Computed values

formula, space group, functional, remark, result
CaMnF6, "R-3, rhombohedral", r2SCAN+U, -, "cell volume (hexagonal axes, 24 atoms) 331.9 Å³; volume per atom 13.83 Å³"
FeCoMnNi, "Pmmm, orthorhombic", GGA-PBEsol, not the ground state, cell volume 41.50 Å³; number of atoms in the cell 4
Ta3RhCo4Ir4, "P2/m, monoclinic", GGA-PBEsol, -, cell volume 160.1 Å³; number of atoms in the cell 12; volume per atom 13.34 Å³
YSc4, I4/mmm, GGA-PBEsol, -, cell volume (10 atoms) 249.8 Å³
PdCo, "R-3m, rhombohedral", MACE-MPA-0 (machine-learned potential), not the ground state, "cell volume (hexagonal axes, 6 atoms) 80.74 Å³"
defect chalcopyrite mercury gallium sulfide, "I-4, tetragonal", MS2, -, cell volume 320.3 Å³; number of atoms in the cell 14
Lu2SSe2, C2, HSE, -, cell volume 533.2 Å³; number of formula units Z 4; volume per atom 26.66 Å³
chalcopyrite MgSiN2, I-42d, r²SCAN, -, cell volume 169.0 Å³; number of formula units Z 4
Pd2TaGa, P4/mmm, r²SCAN, -, cell volume (Z = 1) 60.80 Å³
Ruddlesden-Popper SrHo2Al2O7, -, r²SCAN, -, cell volume 263.3 Å³; number of formula units Z 2
Li4ZrS4, "I-42m, tetragonal", OFR2, doubtful: the cell isn't fully relaxed, cell volume (18 atoms) 383.1 Å³
molybdenum diphosphide (MoP2), "Cmc21, orthorhombic", r²SCAN, -, cell volume (Z = 4) 177.0 Å³; volume per atom 14.75 Å³
SiS2, I-42d, HSE, -, cell volume 2144 Å³; number of formula units Z 16
Na2NiCl6, "Fm-3m, cubic", r2SCAN+rVV10, -, cell volume (Z = 4) 785.9 Å³
HfNb2TaC4, "Pmmm, orthorhombic", r2SCAN+D3(BJ)-ATM, -, cell volume (Z = 1) 91.35 Å³
CoNiGeSi, "Pmc21, orthorhombic", GGA-PBEsol, -, cell volume (8 atoms) 98.34 Å³; volume per atom 12.29 Å³
Al2(TeO3)3, P63/m, r²SCAN, -, cell volume 511.8 Å³; number of atoms in the cell 28; volume per atom 18.28 Å³
La2ZrN2S2, P-6m2, SevenNet-l3i5 (machine-learned potential), -, cell volume (7 atoms) 145.8 Å³
ZrBe4Al8, "I4/mmm, tetragonal", r²SCAN, -, cell volume 361.7 Å³; number of atoms in the cell 26
SrRuO5, P-1, r²SCAN, -, cell volume 1089 Å³; number of formula units Z 10
Au4CuBi4, "I-42m, tetragonal", r2SCAN+D3(BJ)+SOC, -, cell volume (Z = 2) 426.3 Å³
NaCoF3, "Cc, monoclinic", GGA-PBE, -, cell volume (20 atoms) 385.8 Å³; volume per atom 19.29 Å³
AsSeCl, C2/m, r2SCAN+D3(BJ), -, cell volume (12 atoms) 295.2 Å³; volume per atom 24.60 Å³
TiFeCo4Si2, "R-3m, rhombohedral", r²SCAN, -, "cell volume (hexagonal axes, Z = 3) 271.9 Å³"